Crystal, Method, Unit-cell volume [Å³], Number of formula units Z
reidite (ZrSiO4), rigid-ion Morse (force field), 238.5, 4